Computed values

formula	symmetry	system	functional	remark	result
triclinic Li4Fe2Ti3V3O16	P1	-	r²SCAN+U	-	E_above_hull 37 meV atom⁻¹; density ρ 4.06 g/cm3
rhombohedral HgZn3Se2Te2	R3m	uniaxial strain ε = -1% along [1-100]	r²SCAN	-	c-axis lattice parameter 42.11 Å; density ρ 6.200 g/cm3; ⟨d_NN⟩ 2.547 Å; minimum first-shell distance around Se 2.449 Å; largest Se–ligand distance in the first coordination shell 2.633 Å; ⟨ε_⊥⟩ 0.309 %
trigonal Mn5S6	P-31c	-	r²SCAN	-	nearest-neighbour bond length d(Mn–S) 2.48 Å
orthorhombic Be2Cd2SeTe3	Amm2	-	TASK	-	reciprocal of the direction-averaged inverse hole effective mass 0.320 mₑ
Cu2MgSnSe4	I-42m	-	HSE06+SOC	-	intrinsic charge-carrier density (n_i, 600 K) 2.9e+15 cm⁻³; intrinsic charge-carrier density (n_i, 900 K) 1.2e+17 cm⁻³
rhombohedral ordered Mg0.5Cd0.5Se	R3m	at 300 kelvin	r²SCAN+rVV10	-	median mean free path of heat-carrying phonons 58 nm; thermal-conductivity-weighted median phonon group velocity 1.9 km/s; median heat-carrier lifetime 31 ps
tetragonal Mg2Pd3Ag	P4/mmm	-	r²SCAN	-	mean interband ε″ (800–2500 nm) 19
Co6Ag2FeNi	Amm2	-	EAM (force field)	-	volume 12 A^3/atom
Fe4Pd15Pt	P4/mmm	-	r²SCAN+SOC	-	magneto-crystalline anisotropy energy density K_MCA -0.21 MJ/m³; magnetic anisotropy energy (MAE) -0.097 meV per magnetic atom; spin part of the magnetisation 0.76 T
Ca4Ni3CoSi8O24	P2	-	HSE	-	computed band-gap energy 4.9 eV
Hf2(CN2)N2	P-3m1	-	r²SCAN	-	average volume of hafnium atoms by Bader partitioning 10.9 Å3; average volume of carbon atoms by Bader partitioning 6.9 Å3; average volume of nitrogen atoms by Bader partitioning 14.3 Å3
monoclinic Mg2TaN3	C2/m	Ta on the Mg site (TaMg), Wyckoff position 2d (0, 0.5, 0.5)	r²SCAN with HSE06 band edges	further charges may be stable	(3+/2+) CTL above the VBM 2.11 eV; (3+/2+) CTL below the CBM 0.02 eV; (2+/+) CTL above the VBM 2.12 eV; (2+/+) CTL below the CBM 0.01 eV; (+/0) CTL above the VBM 2.13 eV; (+/0) CTL below the CBM 0.00 eV
Rb4Tl3AgBr8	R-3m	-	r²SCAN+rVV10	-	centre of gravity of the occupied Ag 4d states with respect to the top of the valence band -1.57 eV; number of electrons in occupied 4p states per Br atom 5.6; centre of gravity of the occupied Br 4p states with respect to the top of the valence band -1.39 eV
L12 Pt3Ag	Pm-3m	(100) surface, ending in 2 Pt over PtAg	r²SCAN	-	workfunction 5.7 eV
monoclinic Au4SnGe2	C2/m	-	r²SCAN	-	gold 5d density of states at the Fermi energy per eV per gold atom 0.096; tin 5s density of states at the Fermi energy per eV per tin atom 0.095; tin 5p density of states at the Fermi energy per eV per tin atom 0.41; germanium 4s density of states at the Fermi energy per eV per germanium atom 0.064; germanium 4p density of states at the Fermi energy per eV per germanium atom 0.50
orthorhombic Sr2ZnSbP	Cmc2_1	-	r²SCAN+rVV10	-	elastic constant C44 25.4 GPa; elastic constant C55 26.8 GPa; elastic constant C66 31.4 GPa
cubic ordered Hf0.25Zr0.75Zn	Im-3m	-	HSE	-	bulk modulus B_0 113 GPa
orthorhombic MnAu4	Immm	-	r²SCAN	-	density of states at the Fermi level with spin-orbit coupling 0.28 per eV per atom
monoclinic ZrPO4	Cm	-	r²SCAN	-	specific heat at constant volume at 298 K 0.548 J g⁻¹ K⁻¹
orthorhombic Hg2ZnS3	Cmc2_1	vacant Hg site (VHg)	r²SCAN with HSE06 band edges	further charges may be stable	(4+/2+) CTL above the VBM 0.28 eV; (4+/2+) CTL below the CBM 0.98 eV; (2+/2-) CTL above the VBM 0.58 eV; (2+/2-) CTL below the CBM 0.68 eV
tetragonal CaPd2Ge2	P4/nmm	-	r²SCAN	-	number of electrons in occupied 4d states per Pd atom 9.3; occupied Pd 4d band centre relative to E_F -3.70 eV; number of electrons in occupied 4s states per Ge atom 1.5; occupied Ge 4s band centre relative to E_F -8.80 eV; number of electrons in occupied 4p states per Ge atom 3.0; occupied Ge 4p band centre relative to E_F -3.25 eV
monoclinic KZnPdCl6	C2	-	r²SCAN+rVV10	-	E_above_hull 63 meV atom⁻¹; cohesive energy (E_coh) 2.92 eV per atom; density ρ 3.01 g/cm3
monoclinic CuZnP2O7	C2	-	r²SCAN shifted to the HSE06 gap	-	direct absorption onset at α = 1 μm⁻¹ 4.06 eV; computed absorption onset energy minus bandgap 0.10 eV; direct absorption onset at α = 10 μm⁻¹ 4.45 eV; direct optical absorption coefficient α at λ = 589 nm 0.00 per μm; ideal solar conversion efficiency of a 0.5 micron thick PV cell without phonon-assisted absorption 0.0 %
Cs2Ag2SeTe	P-6m2	-	GGA-PBEsol	-	lowest zone-centre optic mode frequency (negative when imaginary) 36.79 cm⁻¹
tetragonal AgPN2	I-42d	-	r²SCANh	-	heat of formation -0.2 eV per atom
amorphous Hf64Al29Zr7 oxide	-	-	r²SCAN+rVV10	a learned potential made the glass	density ρ 7.76 g/cm3
tetragonal YAu2Mg2	I4/mmm	-	GGA-PBEsol	-	lowest zone-centre optic mode frequency (negative when imaginary) 66.45 cm⁻¹; ρ_ph(300 K) in the ab plane 13.68 μΩ-cm; phonon contribution to the c-axis resistivity at 300 K 14.34 μΩ-cm; dimensionless electron–phonon coupling λ_el-ph 0.405; mean free path l_e of conduction electrons at 300 K 8.115 nm
tetragonal AgAl3As2Te2	P-4m2	-	HSE06, on the structure from r²SCAN+rVV10, of the electrons alone, at long wavelengths	-	HSE06 birefringence 0.054; n (HSE06) 2.783
CoNi2Cu	P4/mmm	(110) surface, 7.0 Å film	DFT-LDA	doubtful: it includes the strain energy of another functional's geometry	surface energy σ 2.7 J/m²
orthorhombic BaZrO3	Imma	holes in the valence band	r²SCAN+SOC	-	S at carrier concentration 1e+18 cm⁻³ and T = 900 K 855 μV/K; S at carrier concentration 1e+19 cm⁻³ and T = 900 K 656 μV/K; S at carrier concentration 1e+20 cm⁻³ and T = 900 K 458 μV/K; S at carrier concentration 1e+21 cm⁻³ and T = 900 K 260 μV/K
Sc2RuCuGa4	Amm2	-	r²SCAN	-	real dielectric function ε_1(633 nm) 1.0; ε″(633 nm) 22
tetragonal Ti2RhZn	P4/mmm	-	r²SCAN	-	product of resistivity and electron mean free path along the least favourable axis 12.3 ×10⁻¹⁶ Ω m²